First-principles data

Formula	Space group	Functional	Result
Br₂Cd₃Se₂	No. 115	HSE06	calculated VBM–CBM gap 2.26 eV
AsF₆Li	No. 148	r2SCAN	high-frequency relative permittivity 1.99; min ω_opt(Γ) 106 cm-1; highest optical phonon frequency for q → 0 including the nonanalytic term 753 cm-1